DFT results

With PET-MAD-S 1.6 (machine-learned potential), we obtain for Al4AsSbBi2 (P2/m) a lowest optical phonon at the zone centre (negative if imaginary) of 29.92 cm⁻¹.

With SevenNet-0 (machine-learned potential), we obtain for wolframite-type nickel tungstate (+1% (001) biaxial strain) (remark: not the ground state) a lowest optical phonon at the zone centre (negative if imaginary) of 91.63 cm⁻¹.

Calculations on BaOsO3 (Pm-3m) (at 4 GPa) with CHGNet 0.3.0 (machine-learned potential) yield a lowest optical phonon at the zone centre (negative if imaginary) of 89.07 cm⁻¹.

Calculations on vanadium ditelluride (P-3m1) with rVV10 yield a lowest optical phonon at the zone centre (negative if imaginary) of 97.95 cm⁻¹.

Calculations on Ti4CuZn (P4/mmm) with GGA-PBEsol yield a lowest optical phonon at the zone centre (negative if imaginary) of 115.1 cm⁻¹.

With PET-OMat-S (machine-learned potential), we obtain for Nb5WCo4 (P4/mmm) (remark: doubtful: it relaxed to a cell whose proportions differ from the given one's by over 8%) a lowest optical phonon at the zone centre (negative if imaginary) of 51.65 cm⁻¹.

With r²SCAN, we obtain for NaAgCdSiO4 (I-4) a lowest optical phonon at the zone centre (negative if imaginary) of 49.92 cm⁻¹.

Calculations on CaAgBi (P6_3mc) with LDA yield a lowest optical phonon at the zone centre (negative if imaginary) of 59.12 cm⁻¹.

Calculations on PtAu3 (P4/mmm) with r²SCAN yield a lowest optical phonon at the zone centre (negative if imaginary) of 55.29 cm⁻¹.

Calculations on Ga4N3P (P3m1) with MACE-MPA-0 (machine-learned potential) yield a lowest optical phonon at the zone centre (negative if imaginary) of 73.37 cm⁻¹.

Calculations on tin dioxide (Pnma) (lattice fixed to that of PbO2) with GGA-PBEsol yield a lowest optical phonon at the zone centre (negative if imaginary) of -40.51 cm⁻¹.

With HSE, we obtain for TaRhPt (P6_3/mmc) (lattice fixed to that of TaRhCo) a lowest optical phonon at the zone centre (negative if imaginary) of 85.92 cm⁻¹.

Calculations on CuAl2-type AgIn2 with PET-MAD-S 1.6 (machine-learned potential) yield a lowest optical phonon at the zone centre (negative if imaginary) of 39.22 cm⁻¹.

Calculations on Cu2PbTe3 (Imm2) with PET-OMat-S (machine-learned potential) yield a lowest optical phonon at the zone centre (negative if imaginary) of 30.05 cm⁻¹.

Calculations on Al4CN2O (I-42m) (at 3 GPa) with GGA-PBEsol yield a lowest optical phonon at the zone centre (negative if imaginary) of 300.3 cm⁻¹, a mean lattice thermal conductivity at 300 K of 101.1 W/(m K), a lattice thermal conductivity across the c axis at 300 K of 102.1 W/(m K), a lattice thermal conductivity along the c axis at 300 K of 99.14 W/(m K) and a mean lattice thermal conductivity at 300 K with a single isotope of each element of 101.3 W/(m K).